At the r2SCAN level, the hafnium tantalum nitride HfTaN in P4/nmm shows a shear modulus of 123 GPa, a tensile modulus of 314 GPa, a Poisson's ratio of 0.28, a volumetric mass density of 14.7 g/cm^3, a bulk modulus (K) of 233 GPa and a universal elastic anisotropy (AU) of 0.14.